Computed values

Within r2SCAN+rVV10 shifted to the HSE06 gap, Cs2PdBr4 in P4/mmm is found to have an ordinary refractive index at 589 nm of 1.91 and a real part of the refractive index for E ∥ c at 589 nm of 1.65. Within r2SCAN+U shifted to the HSE06 gap, CsVF4 in P2/c is found to have a refractive index at 589 nm nearly normal to the bc plane of 1.54, a principal refractive index at 589 nm (axis inclined 5° to c) of 1.55 and a refractive index for 589 nm light polarised parallel to the b-axis of 1.58. Within r2SCAN+rVV10 shifted to the HSE06 gap, YAsSe4 in No. 2 is found to have a principal refractive index at 589 nm (axis inclined 29° to c) of 2.91, a refractive index at 589 nm for light polarized at 34° to b of 3.27 and an index of refraction at 22° to the a-axis for a wavelength of 589 nm of 3.32. Within r2SCAN+rVV10 shifted to the HSE06 gap, C8H8B2F4 in No. 14 is found to have a principal refractive index at 589 nm (axis inclined 32° to c) of 1.66, a refractive index for 589 nm light polarised parallel to the b-axis of 1.77 and an index of refraction at 44° to the a-axis for a wavelength of 589 nm of 1.84.